[r2SCAN+rVV10] Rh2PdSi2 (P4/mbm): conventional cell volume (Z = 2) = 132.5 Å³
[MACE-MPA-0 (machine-learned potential)] CdPt5Pd2 (I4/mmm): conventional cell volume (Z = 2) = 254.7 Å³, volume per atom = 15.92 Å³
[r2SCAN meta-GGA] LiInO2 (C2/m): conventional cell volume (64 atoms) = 695.7 Å³, volume per atom = 10.87 Å³
[r2SCAN meta-GGA] SrEuNb₂O₆ (strontium europium niobium oxide) (Imm2): conventional cell volume (20 atoms) = 260.6 Å³